DFT results

[DFT-r2SCAN] IrCoTiSc [F-43m]: average partial charge on scandium by Bader partitioning = 1.56 e, average partial charge on titanium by Bader partitioning = 1.45 e, average partial charge on cobalt by Bader partitioning = -0.69 e, average partial charge on iridium by Bader partitioning = -2.32 e
[DFT-r2SCAN] GaNi4La [Cmmm]: ħω_p = 3.25 eV, rms band velocity at the Fermi level = 4.00 ×10⁵ m/s, bulk resistivity × electron mean free path = 20.1 ×10⁻¹⁶ Ω m², lowest plasma frequency ωp = 2.94 eV, ωp,max = 3.57 eV, figure of merit ρλ along the optimal transport axis = 17.7 ×10⁻¹⁶ Ω m²
[DFT-HSE06] Li3MnVP2O8F2 [P-1]: computed band gap = 2.75 eV
[HSE06 + SOC] In3ZnAsTe4 [P1], n-type carriers: peak τ-scaled power factor σS²/τ at 300 K under the constraint abs(S) ≥ 100 μV K⁻¹ = 1.2 ×10¹⁰ W/(m K² s), peak τ-scaled power factor σS²/τ at 600 K under the constraint abs(S) ≥ 100 μV K⁻¹ = 4.1 ×10¹⁰ W/(m K² s)
[DFT-PBEsol] In3TlBr4 [Cmmm] (remark: doubtful): average electronic part of the relative permittivity = 6.780, n_avg (long-wavelength limit, mean over directions) = 2.604
[HSEsol] VBe2N3 [Cmc2_1]: computed smallest direct band-gap energy Eg,dir = 3.11 eV, crystal density = 3.64 g/cm3, formation energy ΔEcp relative to the most competing phases = 109 meV per atom
[DFT-r2SCAN] ordered Na0.625Li0.375Br [R-3m]: heat of formation = -1.77 eV atom⁻¹
[r²SCAN+rVV10] ordered Hf0.75Zr0.25S2 [R-3m]: shear modulus μ = 20.9 GPa, elastic modulus = 52.8 GPa, Poisson's ratio (μ) = 0.26, crystal density = 5.31 g/cm3, bulk modulus = 27.8 GPa, A^U = 13
[r²SCAN+U] CrCu4Li3O8 [C2/m]: nearest-neighbour Cu–O distance = 1.91 Å, nearest-neighbour Cr–O distance = 1.94 Å, nearest-neighbour Li–O distance = 2.06 Å
[r²SCAN+rVV10 with HSE06 band edges] F-43m GaSb(110) on I-42d CuPN2(101): valence band offset ΔEv (positive if lower in the substrate) = 1.15 eV, conduction band offset ΔEc (positive if lower in the substrate) = -1.53 eV
[DFT-r2SCAN] VTiMnSe4 [Cm], T = 300 K: a-axis κph within one 100 nm crystallite = 1.6 W/mK, intragrain lattice thermal conductivity along b for a grain size of 100 nm = 3.1 W/mK, phonon thermal conductivity in the c direction inside one 100 nm grain = 2.1 W/mK
[DFT-r2SCAN] PbCuC2O6 [P-1]: E(VB) − E(VB−1) in the spin channel of the valence-band maximum = 0.07 eV
[DFT-r2SCAN] antifluorite Li2Se [Fm-3m]: √⟨u²⟩ per Cartesian component for Li at 0 K = 0.091 Å, √⟨u²⟩ per Cartesian component for Se at 0 K = 0.044 Å
[r²SCAN+U] V4Ce3CaO16 [P-4m2]: Js = 0.068 T, electron spin polarisation at εF = 100 %
[r²SCAN+rVV10] Sb2O2S [P21/m], 121Sb Mössbauer spectrum: average isomer shift relative to InSb = -4.15 mm/s
[r²SCAN+D3(BJ)] Mg2CdZnSe4 [Amm2]: static dielectric constant κ = 8.0